r2SCAN gives TaNbOs$_8$ [#5] a cell volume V of 294.6 Å³, a number of formula units Z of 2 and a volume per atom of 14.73 Å³.
SevenNet-0 (machine-learned potential) gives Ga$_4$PAsSb$_2$ [#38] a cell volume V of 412.5 Å³ and a number of formula units Z of 2.
PET-OMat-S (machine-learned potential) gives Ca2CoWO6 [Fm-3m] a cell volume V of 494.9 Å³ and a number of formula units Z of 4.
r²SCAN0 gives copper aluminum ditelluride [#122] a cell volume V of 435.9 Å³ and a number of formula units Z of 4.
r2SCAN gives Er3Ru4Ge13 [Pm-3n] a cell volume V of 718.4 Å³ and a number of formula units Z of 2.
r2SCAN predicts that Ce2NiAl4Ge2 [I4/mmm] has a cell volume V (Z = 2) of 350.8 Å³.
SevenNet-l3i5 (machine-learned potential) gives TaNi$_4$Al$_5$ [#123] a cell volume V (Z = 1) of 129.5 Å³ and a volume per atom of 12.95 Å³.
rev-vdW-DF2 predicts that SnSSe [#164] has a cell volume V (Z = 2) of 147.8 Å³.
LDA+U predicts that TaVO$_5$ [#107] has a cell volume V of 231.9 Å³ and a number of formula units Z of 2.
PBEsol gives CdZn2Te3 [P3m1] a cell volume V of 179.5 Å³, a number of formula units Z of 1 and a volume per atom of 29.91 Å³.
MACE-MPA-0 (machine-learned potential) gives LaPdGaAl2 [Imm2] a cell volume V (10 atoms) of 204.6 Å³.
PBEsol predicts that NbVC [#129] has a cell volume V (Z = 2) of 71.67 Å³.
r2SCAN predicts that Nb$_4$V$_2$Mo$_3$ [#164] has a cell volume V of 145.8 Å³ and a number of atoms in the cell of 9.
PBE gives ScIn2GaO6 [R3] a cell volume V (hexagonal axes) of 364.0 Å³ and a number of atoms in the cell of 30.
PBE+D3(BJ) predicts that Al$_4$PN$_3$ [#215] has a cell volume V (Z = 1) of 100.4 Å³ and a volume per atom of 12.55 Å³.
HSE06 gives Nb2VNi [Ama2] a cell volume V (Z = 4) of 238.5 Å³ and a volume per atom of 14.90 Å³.